First-principles data

DFT (r2SCAN) run on RaSr2S3 (P-3m1), neutral Sr-on-Ra antisite, 24-atom cell finished: avg. 1NN radial relaxation around the defect (+ outward, − inward) = -0.111 Å, largest displacement of a host atom = 0.111 Å